Task: estimate the r2SCAN-L result for Cr substituting for Mo (site 1 of 2) in WTiMo2S8 (P3m1) (1 in 6) (remark: doubtful: it includes the strain energy of another functional's geometry).
Answer: energy of substitution 1.06 eV

Q: What does MACE-MPA-0 (machine-learned potential) give for antimony replacing tellurium in CuHg₂GaTe₄ (I4̄2m, No. 121) (1 in 16)?
A: The energy of substitution is 0.58 eV.

Q: What does OFR2 give for silver replacing platinum (next to 12 Pt) in MgPt₇ (Fm3̄m, No. 225) (1 in 28) (remark: doubtful: it includes the strain energy of another functional's geometry)?
A: The energy of substitution is 0.52 eV.

Task: estimate the PET-MAD-S 1.6 (machine-learned potential) result for Si substituting for Ga in Ni3Ga2Al (P-3m1) (1 in 12).
Answer: energy of substitution -0.09 eV

Q: What does DFT-LDA give for ruthenium replacing tantalum in L12 TaCo₃ (Pm3̄m, No. 221) (1 in 8) (remark: doubtful: it includes the strain energy of another functional's geometry)?
A: The energy of substitution is 1.93 eV.

Task: estimate the DFT (PBEsol) result for C substituting for N (site 1 of 2) in Zr4N3 (P-1) (1 in 12).
Answer: energy of substitution 1.85 eV

Q: What does SevenNet-0 (machine-learned potential) give for boron replacing sulfur (6-fold site) in Nb₃S₄ (P6₃/m, No. 176) (1 in 16)?
A: The energy of substitution is 1.09 eV.

Task: estimate the rMS-RPBEl result for Pt substituting for Ir in BaIr2RhGa4 (R-3m) (1 in 8) (remark: doubtful: it includes the strain energy of another functional's geometry).
Answer: energy of substitution -0.76 eV

Q: What does PET-OMat-S (machine-learned potential) give for Au substituting for Co in BaLa2Co (R3m) (1 in 7)?
A: The energy of substitution is -1.21 eV.

Task: estimate the r2SCAN+rVV10 result for lithium replacing aluminum (next to 7 Al and 5 Mn) in gamma2-Mn₅Al₈ (R3m, No. 160) (1 in 16) (remark: doubtful: it includes the strain energy of another functional's geometry).
Answer: energy of substitution 0.55 eV

Q: What does r2SCAN-L give for Zn substituting for Si in Hf5Si3 (P63/mcm) (1 in 12) (remark: doubtful: it includes the strain energy of another functional's geometry)?
A: The energy of substitution is 1.37 eV.

Task: estimate the DFT (PBEsol) result for Sc substituting for Yb in YbHg (Pm-3m) (1 in 16) (remark: doubtful).
Answer: energy of substitution 0.32 eV

Q: What does r2SCAN+rVV10 give for indium replacing bismuth in Sr₃Pd₄Bi₂Sb₂ (P3̄m1, No. 164) (1 in 8)?
A: The energy of substitution is -0.31 eV.

Q: What does HSE06 hybrid DFT give for aluminum replacing gallium in WNi₆Ga (P4/mmm, No. 123) (1 in 4)?
A: The energy of substitution is -0.50 eV.

Task: estimate the r2SCAN meta-GGA result for titanium replacing tantalum in TaNi₉Sb₂ (P4/mmm, No. 123) (1 in 4).
Answer: energy of substitution -0.62 eV

Task: estimate the HSE06 hybrid DFT result for platinum replacing gold (14-fold site) in Mg₄Au₃Cu (R3̄m, No. 166) (1 in 12).
Answer: energy of substitution -0.81 eV